DFT results

Sc3GeS2 (No. 164)
functional: r2SCAN meta-GGA
ρλ along the c-axis: 26.49 10⁻¹⁶ Ω m²

HfTiSi (I4/mmm)
functional: GAM
ρλ along the c-axis: 12.43 10⁻¹⁶ Ω m²
total energy with respect to the P-62m structure: 69.31 meV/atom

LaCuSb (No. 109), on the lattice of LaPtSb
functional: DFT (PBEsol)
ρλ along the c-axis: 39.64 10⁻¹⁶ Ω m²

InCu3O2 (No. 166), at 5 GPa
functional: r2SCAN meta-GGA
ρλ along the c-axis: 119.5 10⁻¹⁶ Ω m²

Zr2Zn2GaSn (No. 187), on the lattice of Zr2Zn2GaAl
functional: DFT (PBEsol)
ρλ along the c-axis: 8.515 10⁻¹⁶ Ω m²

MgLaNi2Si2 (No. 164)
functional: r2SCAN meta-GGA
ρλ along the c-axis: 18.15 10⁻¹⁶ Ω m²

LuNi2P2 (No. 164)
functional: r2SCAN meta-GGA
ρλ along the c-axis: 14.04 10⁻¹⁶ Ω m²

Ca2P (No. 141)
functional: DFT (PBEsol)
ρλ along the c-axis: 33.05 10⁻¹⁶ Ω m²

Zr2Ru3In (P4/mmm)
functional: r2SCAN meta-GGA
ρλ along the c-axis: 12.14 10⁻¹⁶ Ω m²

LuPtGe3 (I4mm), on the lattice of LaPtGe3
functional: r2SCAN meta-GGA
ρλ along the c-axis: 43.18 10⁻¹⁶ Ω m²

Ag2In (No. 160)
functional: DFT (PBEsol)
ρλ along the c-axis: 10.39 10⁻¹⁶ Ω m²

CaGa2Si2 (No. 164), on the lattice of LaGa2Si2
functional: r2SCAN meta-GGA
ρλ along the c-axis: 40.72 10⁻¹⁶ Ω m²

PdInAgCu (No. 99), on the lattice of PdAuAgCu
functional: r2SCAN meta-GGA
ρλ along the c-axis: 10.88 10⁻¹⁶ Ω m²

Sc3RhNi2 (No. 123)
functional: r2SCAN meta-GGA
ρλ along the c-axis: 8.520 10⁻¹⁶ Ω m²